DFT results

1. monoclinic Sr7Mo4O19 (C2/m): r²SCANh formation energy -2.79 eV/atom
2. orthorhombic AgVSe2 (Pbcm): DFT (r2SCAN) formation energy -0.59 eV/atom
3. monoclinic Pb2YNbO6 (C2/m): DFT (r2SCAN) formation energy -2.56 eV/atom
4. monoclinic Ba2PbTeO6 (C2/m): LAK (remark: doubtful: it includes the strain energy of another functional's geometry) formation energy -2.23 eV/atom
5. monoclinic MgZn3Hg2O6 (Pm): DFT-PBEsol formation energy -1.26 eV/atom
6. tetragonal La2IrPd3Al4 (P-4m2): DFT (r2SCAN) formation energy -0.90 eV/atom
7. K2NaSmCl6 (P21/c): r²SCAN+rVV10 formation energy -2.46 eV/atom
8. monoclinic Sr2AlIrS5 (P2/c): DFT (r2SCAN) formation energy -1.53 eV/atom
9. monoclinic LaEuZnTaO6 (Pc): DFT (r2SCAN) formation energy -3.09 eV/atom